With r²SCAN+rVV10 shifted to the HSE06 gap, we obtain for Mg₂Sb₂Sr in P3̄m1, No. 164 an ordinary refractive index at 589 nm of 3.51 and a c-axis refractive index at 589 nm of 3.57. Calculations on RaTiF6 in R-3m with r²SCAN shifted to the HSE06 gap yield an ordinary refractive index at 589 nm of 1.60 and a c-axis refractive index at 589 nm of 1.62. Calculations on H₂SSi in Pmmn, No. 59 with r²SCAN+rVV10 shifted to the HSE06 gap yield a RI at 589 nm (along a) of 2.09, a refractive index along the b axis at 589 nm of 1.76 and a c-axis refractive index at 589 nm of 1.93. With r²SCAN shifted to the HSE06 gap, we obtain for BaAg2AlF8 in P-1 a c-axis refractive index at 589 nm of 1.16, a n(589 nm) at 18° from the a axis of 1.59 and a refractive index at 589 nm in a direction 24° from the b axis of 1.66. Calculations on CuO₈S₂Sn in P1̄, No. 2 with r²SCAN shifted to the HSE06 gap yield a refractive index at 589 nm in a direction 51° from the b axis of 1.79, a refractive index (589 nm, 52° from c) of 1.86 and a n(589 nm) at 24° from the a axis of 1.90. Calculations on Ba3Si6O12N2 in P-3 with r²SCAN shifted to the HSE06 gap yield an ordinary refractive index at 589 nm of 1.71 and a c-axis refractive index at 589 nm of 1.72. Calculations on Rb2NpW3O12 in R-3m with r²SCAN shifted to the HSE06 gap yield an ordinary refractive index at 589 nm of 2.22 and a c-axis refractive index at 589 nm of 2.46. Calculations on NiO₈P₂Te in P1̄, No. 2 with r²SCAN+U shifted to the HSE06 gap yield a refractive index at 589 nm in a direction 37° from the b axis of 1.74, a refractive index at 589 nm in a direction 53° from the b axis of 1.82 and a refractive index (589 nm, 36° from c) of 1.85. Calculations on CrO₆SmTe in P3̄1c, No. 163 with r²SCAN+U shifted to the HSE06 gap yield an ordinary refractive index at 589 nm of 1.99 and a c-axis refractive index at 589 nm of 1.92. With r²SCAN+rVV10 shifted to the HSE06 gap, we obtain for AgBr₈KSc₂ in P2/m, No. 10 a n(589 nm) at 37° from the a axis of 1.94, a refractive index along the b axis at 589 nm of 2.01 and a refractive index (589 nm, 40° from c) of 2.12. Calculations on Mn₂O₆RaSr in P6₃/mmc, No. 194 with r²SCAN+U shifted to the HSE06 gap yield an ordinary refractive index at 589 nm of 2.39 and a c-axis refractive index at 589 nm of 2.52. With r²SCAN shifted to the HSE06 gap, we obtain for CCsF₅ in Amm2, No. 38 a RI at 589 nm (along a) of 1.39, a refractive index along the b axis at 589 nm of 1.40 and a c-axis refractive index at 589 nm of 1.40. With r²SCAN shifted to the HSE06 gap, we obtain for AgCaLaS₃ in Cmcm, No. 63 a RI at 589 nm (along a) of 2.64, a refractive index along the b axis at 589 nm of 2.59 and a c-axis refractive index at 589 nm of 2.57. Calculations on Na₄SnO₄ (sodium orthostannate) in Cmcm, No. 63 with r²SCAN shifted to the HSE06 gap yield a RI at 589 nm (along a) of 1.71, a refractive index along the b axis at 589 nm of 1.67 and a c-axis refractive index at 589 nm of 1.69. Calculations on C₂₄H₂₀CdN₁₀O₆ in P1̄, No. 2 with r²SCAN+rVV10 shifted to the HSE06 gap yield a n(589 nm) at 38° from the a axis of 1.54, a refractive index (589 nm, 14° from c) of 1.84 and a n(589 nm) at 52° from the a axis of 2.74. Calculations on AgBr₄Cd in P2/m, No. 10 with r²SCAN+rVV10 shifted to the HSE06 gap yield a refractive index along the b axis at 589 nm of 2.16, a n(589 nm) at 22° from the a axis of 1.62 and a refractive index (589 nm, 16° from c) of 1.95.